First-principles data

Formula; Space group; Theory; Result
tetragonal KLa2PtO5; P4/mbm; DFT-r2SCAN; "⟨V_Bader⟩(K) 18.5 Å3; ⟨V_Bader⟩(La) 17.8 Å3; ⟨V_Bader⟩(Pt) 19.6 Å3; ⟨V_Bader⟩(O) 13.7 Å3"
triclinic CaCr(CO3)2; P-1; r2SCAN+U; "⟨V_Bader⟩(Ca) 12.0 Å3; ⟨V_Bader⟩(Cr) 10.6 Å3; ⟨V_Bader⟩(C) 3.1 Å3; ⟨V_Bader⟩(O) 13.9 Å3"
RbK2TiCl6; P1; r2SCAN+U+rVV10; "⟨V_Bader⟩(Rb) 27.2 Å3; ⟨V_Bader⟩(K) 22.2 Å3; ⟨V_Bader⟩(Ti) 9.6 Å3; ⟨V_Bader⟩(Cl) 35.5 Å3"
rhombohedral Ca2LaPt9; R-3m; DFT-r2SCAN; "⟨V_Bader⟩(Ca) 12.7 Å3; ⟨V_Bader⟩(La) 20.0 Å3; ⟨V_Bader⟩(Pt) 19.8 Å3"
tetragonal Ti2Cu2In; P4/mbm; DFT-r2SCAN; "⟨V_Bader⟩(Ti) 11.3 Å3; ⟨V_Bader⟩(Cu) 16.9 Å3; ⟨V_Bader⟩(In) 21.7 Å3"
tetragonal Sc2FePt3Si4; P-4m2; DFT-r2SCAN; "⟨V_Bader⟩(Sc) 11.2 Å3; ⟨V_Bader⟩(Fe) 12.5 Å3; ⟨V_Bader⟩(Pt) 25.0 Å3; ⟨V_Bader⟩(Si) 12.0 Å3"
triclinic CuAsO2; P-1; r2SCAN+rVV10; "⟨V_Bader⟩(Cu) 14.8 Å3; ⟨V_Bader⟩(As) 14.8 Å3; ⟨V_Bader⟩(O) 12.5 Å3"
monoclinic CH8BeF4LiNO; P2_1/c; r2SCAN+rVV10; ⟨V_Bader⟩(F) 15.3 Å3
Cu6MnWSe8; P-4m2; DFT-r2SCAN; "⟨V_Bader⟩(Cu) 14.3 Å3; ⟨V_Bader⟩(Mn) 11.5 Å3; ⟨V_Bader⟩(W) 15.5 Å3; ⟨V_Bader⟩(Se) 29.5 Å3"
hexagonal La2NiGe3; P6/mmm; DFT-r2SCAN; "⟨V_Bader⟩(La) 22.8 Å3; ⟨V_Bader⟩(Ni) 18.1 Å3; ⟨V_Bader⟩(Ge) 23.2 Å3"
monoclinic Na2Mn2USe6; C2/m; r2SCAN+rVV10; "⟨V_Bader⟩(Na) 9.5 Å3; ⟨V_Bader⟩(Mn) 11.9 Å3; ⟨V_Bader⟩(U) 19.3 Å3; ⟨V_Bader⟩(Se) 34.1 Å3"
tetragonal Sr2PdAu3Bi4; P-4m2; r2SCAN+rVV10; "⟨V_Bader⟩(Sr) 21.5 Å3; ⟨V_Bader⟩(Pd) 23.7 Å3; ⟨V_Bader⟩(Au) 28.9 Å3; ⟨V_Bader⟩(Bi) 29.3 Å3"
orthorhombic Hf6Fe5Ga; Immm; DFT-r2SCAN; "⟨V_Bader⟩(Hf) 14.4 Å3; ⟨V_Bader⟩(Fe) 17.5 Å3; ⟨V_Bader⟩(Ga) 18.9 Å3"
tetragonal La5AuGa4Al15; I4mm; DFT-r2SCAN; "⟨V_Bader⟩(La) 23.5 Å3; ⟨V_Bader⟩(Au) 34.7 Å3; ⟨V_Bader⟩(Ga) 28.3 Å3; ⟨V_Bader⟩(Al) 16.9 Å3"
triclinic SnH6C2OSF2; P-1; r2SCAN+rVV10; "⟨V_Bader⟩(Sn) 27.0 Å3; ⟨V_Bader⟩(H) 6.0 Å3; ⟨V_Bader⟩(C) 11.3 Å3; ⟨V_Bader⟩(O) 15.9 Å3; ⟨V_Bader⟩(S) 15.3 Å3; ⟨V_Bader⟩(F) 15.2 Å3"
monoclinic Cs3PuBr6; P2_1/c; r2SCAN+U; "⟨V_Bader⟩(Cs) 41.3 Å3; ⟨V_Bader⟩(Pu) 21.5 Å3; ⟨V_Bader⟩(Br) 45.8 Å3"
orthorhombic Cr5Fe3; Cmmm; DFT-r2SCAN; "⟨V_Bader⟩(Cr) 12.7 Å3; ⟨V_Bader⟩(Fe) 12.4 Å3"
monoclinic Sr2AuSi2; C2/m; DFT-r2SCAN; "⟨V_Bader⟩(Sr) 20.1 Å3; ⟨V_Bader⟩(Au) 30.7 Å3; ⟨V_Bader⟩(Si) 28.9 Å3"
orthorhombic ordered NiTe0.5Se0.5; Amm2; DFT-r2SCAN; "⟨V_Bader⟩(Ni) 12.6 Å3; ⟨V_Bader⟩(Te) 24.8 Å3; ⟨V_Bader⟩(Se) 21.8 Å3"
Pd2Si; Pnma; DFT-r2SCAN; "⟨V_Bader⟩(Pd) 16.0 Å3; ⟨V_Bader⟩(Si) 10.6 Å3"
orthorhombic Li3CuH4; Pmn2_1; DFT-r2SCAN; "⟨V_Bader⟩(Li) 3.6 Å3; ⟨V_Bader⟩(Cu) 17.3 Å3; ⟨V_Bader⟩(H) 11.0 Å3"
Ti3VNi12; P4/mmm; DFT-r2SCAN; "⟨V_Bader⟩(Ti) 8.8 Å3; ⟨V_Bader⟩(V) 9.4 Å3; ⟨V_Bader⟩(Ni) 12.1 Å3"
orthorhombic Sr3Bi5; Fdd2; r2SCAN+rVV10; "⟨V_Bader⟩(Sr) 22.1 Å3; ⟨V_Bader⟩(Bi) 43.6 Å3"
trigonal Sc3SeBr4Cl3; P3m1; r2SCAN+rVV10; "⟨V_Bader⟩(Sc) 10.2 Å3; ⟨V_Bader⟩(Se) 34.5 Å3; ⟨V_Bader⟩(Br) 35.3 Å3; ⟨V_Bader⟩(Cl) 31.5 Å3"